Crystal  Symmetry  Method  Remark  Result
monoclinic Pt3Pd4Mn2  C2/m  DFT (r2SCAN)  -  unit cell volume 269.3 Å³; number of atoms in the cell 18
rhombohedral Pb3HgSe2Te2  R3m  hybrid DFT (HSE06)  -  unit cell volume (hexagonal axes, Z = 3) 740.2 Å³
CaAuGa  Pnma  DFT (r2SCAN)  -  unit cell volume 254.4 Å³; number of atoms in the cell 12; volume per atom 21.20 Å³
MnCo2Al2Ga2  Fmm2  PET-OMat-S (machine-learned potential)  -  unit cell volume 751.8 Å³; number of formula units Z 8; volume per atom 13.43 Å³
cubic AlB3P4  P-43m  GFN1-xTB (tight binding)  -  unit cell volume 114.7 Å³; number of atoms in the cell 8
B2 WTa  -  DFT (r2SCAN)  -  unit cell volume 33.71 Å³; number of formula units Z 1
Lu4TeS5  Pm  DFT-PBEsol  -  unit cell volume (10 atoms) 244.7 Å³; volume per atom 24.47 Å³
wurtzite HgSe  P63mc  r2SCAN+rVV10  -  unit cell volume (Z = 2) 117.1 Å³
orthorhombic Be2KCsO3  Fmm2  DFT (r2SCAN)  -  unit cell volume 457.0 Å³; number of atoms in the cell 28
cubic perovskite MoBaO3  -  DFT-PBE  -  unit cell volume 67.16 Å³; number of atoms in the cell 5; volume per atom 13.43 Å³
tetragonal CdBaSbF  P4/nmm  r2SCAN+rVV10  -  unit cell volume 203.9 Å³; number of atoms in the cell 8
TlAgTe2  I-42d  hybrid DFT (HSE06)  -  unit cell volume (16 atoms) 563.7 Å³
triclinic Li7NaB4O10  P1  MACE-MPA-0 (machine-learned potential)  -  unit cell volume (22 atoms) 216.9 Å³
monoclinic ZrScLa2Sb4  P2/m  r2SCAN+rVV10  -  unit cell volume 234.8 Å³; number of atoms in the cell 8; volume per atom 29.35 Å³
rhombohedral HfSnO3  R-3  rev-vdW-DF2  -  unit cell volume (hexagonal axes) 517.3 Å³; number of formula units Z 6
Zn4BeS5  I-4  r2SCAN+rVV10  -  unit cell volume (20 atoms) 364.4 Å³
monoclinic Cu5Ag3  Cm  HISS  -  unit cell volume 229.6 Å³; number of atoms in the cell 16
tetragonal Bi2PoO2  I4/mmm  r2SCAN+rVV10  -  unit cell volume 207.6 Å³; number of atoms in the cell 10; volume per atom 20.76 Å³
tetragonal VGe2W3  P4/mmm  rev-vdW-DF2  -  unit cell volume 91.18 Å³; number of formula units Z 1
monoclinic SnLiCsS2  C2/m  DFT-PBEsol  -  unit cell volume 556.9 Å³; number of formula units Z 4
cubic RuCrV2  Fm-3m  DFT (r2SCAN)  -  unit cell volume 209.8 Å³; number of atoms in the cell 16
Sr2BiScO6  P21/c  r2SCANh  -  unit cell volume 273.6 Å³; number of atoms in the cell 20; volume per atom 13.68 Å³
monoclinic Ni2Co3Si10  C2/m  MACE-MPA-0 (machine-learned potential)  -  unit cell volume (Z = 2) 393.1 Å³
Ni3MoAl2B4  Cm  DFT-PBEsol  -  unit cell volume 194.9 Å³; number of formula units Z 2; volume per atom 9.745 Å³
tetragonal SnGa4Ca5  P4/mmm  DFT (r2SCAN)  -  unit cell volume (10 atoms) 250.6 Å³
monoclinic Co4Pd  C2/m  DFT-PBEsol  -  unit cell volume (10 atoms) 113.3 Å³
TeS3  R-3c  DFT (r2SCAN)  -  unit cell volume (hexagonal axes) 519.4 Å³; number of atoms in the cell 24
Gd6GeTe3Se2  C2/m  MACE-MPA-0 (machine-learned potential)  not the ground state  unit cell volume 671.6 Å³; number of formula units Z 2; volume per atom 27.98 Å³
orthorhombic AgBa2Si3  Fddd  DFT-PBE  -  unit cell volume (96 atoms) 2570 Å³
InSe  I4/mcm  LAK  -  unit cell volume (Z = 8) 498.0 Å³; volume per atom 31.12 Å³
ThTlInF6  P-6  SevenNet-l3i5 (machine-learned potential)  -  unit cell volume (Z = 1) 162.5 Å³
Ba7Ti2Nb4O21  R-3m  DFT (r2SCAN)  -  unit cell volume (hexagonal axes, 102 atoms) 1432 Å³; volume per atom 14.04 Å³